r2SCAN+rVV10 gives β′-TaRu(101) deposited on rhombohedral RbSmSe<sub>2</sub>(10-14) a shortest film–substrate distance of 2.67 Å and an interface dipole barrier of 2.04 eV.
r2SCAN with HSE06 band edges predicts that a Li<sub>Zn</sub> center in ordered ZnSe<sub>0.5</sub>S<sub>0.5</sub> in P-4m2 (in the growth that favours it most) (remark: further charges may be stable) has an energy of defect formation with the Fermi level at the gap centre of -0.05 eV.
r2SCAN+rVV10 predicts that CsMnScS3 in Cmcm has an E(VB) − E(VB−1) in the spin channel of the valence-band maximum of 0.00 eV.
r2SCAN+rVV10 predicts that HgCs<sub>2</sub>Se<sub>2</sub> in Pbam (remark: without LO-TO splitting) has a top zone-centre optical mode of 259 1/cm.
PBEsol+D3(BJ) predicts that a B<sub>Ga</sub> center (next to 3 P and 1 Sb) in Al<sub>2</sub>Ga<sub>2</sub>P<sub>3</sub>Sb in Pm (1 in 8) (remark: doubtful: it includes the strain energy of another functional's geometry) has an energy of substitution of 1.00 eV.
r2SCAN+rVV10 gives the Cd(10-10)–ML WSSe (S side down) interface a vacuum-level shift ΔE<sub>vac</sub> upon sheet adsorption of -0.451 eV.
r2SCAN+rVV10 gives Pt<sub>2</sub>NiSe<sub>6</sub> in C2/m (at 600 K) a lattice thermal conductivity along the a axis of 1.1 W m⁻¹ K⁻¹, a lattice thermal conductivity κ<sub>l</sub> in the b direction of 21 W m⁻¹ K⁻¹ and a κ<sub>L</sub>,c of 11 W m⁻¹ K⁻¹.
optB88-vdW predicts that CaTe in F-43m has a calculated minimum direct band gap of 3.103 eV.
r2SCAN predicts that Pu<sub>3</sub>AcCs<sub>2</sub>O<sub>12</sub> in C2/m has a shortest Pu–O bond length of 1.79 Å, a shortest Ac–O bond length of 2.65 Å and a shortest Cs–O bond length of 2.93 Å.
r2SCAN+rVV10 predicts that the Ge<sub>3</sub>SbSe<sub>6</sub>(10-2) surface in P2<sub>1</sub>/m (Se-terminated, with SbSe<sub>2</sub> beneath) has an E<sub>vac</sub> − E<sub>F</sub> of 4.97 eV.
r2SCAN+rVV10 predicts that RhBa<sub>4</sub>NBr<sub>2</sub> in P2/m has a volume of 31.4 Å³ per atom.
r2SCAN+U gives thortveitite-type Mn<sub>2</sub>P<sub>2</sub>O<sub>7</sub> a hole eff. mass (27° from bc-plane normal) of 7.4 m0, a hole effective mass at 27° from the c axis of 28 m0 and an effective mass of holes in the b direction of 33 m0.
r2SCAN+U+rVV10 gives CrOCl in Pmmn (at 600 K) a phonon frequency below which 50% of the heat is carried of 92 1/cm and a phonon frequency below which 90% of the heat is carried of 292 1/cm.
r2SCAN gives V2FeRh in P4/mmm an E<sub>form</sub> of -0.19 eV/atom.
r2SCAN+rVV10 predicts that TiSb<sub>3</sub>S<sub>8</sub> in R-3m has a resistivity × MFP, worst axis of 208 ×10⁻¹⁶ Ω m².
HSE06 predicts that Zr<sub>2</sub>Hg<sub>3</sub>Cs<sub>2</sub>S<sub>8</sub> in P-1 has a volume of 31.4 Å³ per atom.
r2SCAN+rVV10 predicts that the Ga<sub>2</sub>Ni(114) surface in I4/mmm (no spin) has an E<sub>vac</sub> − E<sub>F</sub> of 4.76 eV.
r2SCAN gives a neutral Ga<sub>i</sub> center in Ga<sub>8</sub>PdMg<sub>2</sub> in P4/mmm (33-atom cell) a largest atomic shift in the host crystal of 0.169 Å.
r2SCAN+D3(BJ)-ATM predicts that LaBi2O4Br in P4/mmm (-1.6% uniaxial strain along [100]) has a volume of 18.2 Å³ per atom.
r2SCAN gives ZrGeO4 in I41/a a total (electronic + ionic) dielectric constant of 17.1.
r2SCAN+rVV10 predicts that Ru(0001)/LiGaO<sub>2</sub>(010) (β-NaFeO2 structure) has an equilibrium interfacial distance d<sub>0</sub> of 1.80 Å.
r2SCAN gives Hf<sub>2</sub>S<sub>3</sub> in R-3 a ħω_p of 3.23 eV, a r.m.s. Fermi speed of 4.96 ×10⁵ m/s, a ρλ of 23.8 ×10⁻¹⁶ Ω m², a lowest free-carrier plasma energy of 1.62 eV, a max. plasma freq. of 3.79 eV and an electrical resistivity times electron mean free path (ρ·λ) for transport along the best axis of 17.4 ×10⁻¹⁶ Ω m².
r2SCAN shifted to the HSE06 gap gives VAg<sub>2</sub>RbO<sub>4</sub> in I-42m an ordinary refractive index at 589 nm of 2.14 and a RI at 589 nm (along c) of 2.16.
r2SCAN predicts that the Bi<sub>2</sub>Ca<sub>2</sub>Se<sub>5</sub>(0001) surface in P-3m1 has a surface energy per unit area of 0.04 J/m2.